DFT results

Formula & Symmetry & Method & Result \\
\hline
trigonal ordered Mg0.125Zn0.875S & P3m1, trigonal & r²SCAN & energy of formation -1.07 eV per atom \\
tetragonal ZnFe2Ti3 & P4/mmm, tetragonal & r²SCAN & magnetisation 0.041 T; spin polarisation at Fermi level 12 % \\